BeCdSn2P4 (I-4), holes by r²SCAN+SOC -> Seebeck coefficient at 900 K (doping 1e+18 per cm³) 657 μV/K, Seebeck coefficient at 900 K (doping 1e+19 per cm³) 467 μV/K, Seebeck coefficient at 900 K (doping 1e+20 per cm³) 278 μV/K, Seebeck coefficient at 900 K (doping 1e+21 per cm³) 125 μV/K
Y$_{4}$Au$_{3}$Cd (P4/mmm, No. 123), using the Y$_{4}$Au$_{3}$Zn cell parameters by vdW-DF3-opt1 -> density of states within about 0.2 eV of the Fermi level 0.699 states/eV per atom